GGA-PBE predicts that Tl2Cu2SnS4 (Ibam) has a net moment per formula unit of 0.00 μB.
r2SCAN+rVV10 predicts that Mg3 Nd2 Te5 (P3m1, no. 156) (remark: 4f moments left out) has a net moment per formula unit of 0.00 μB.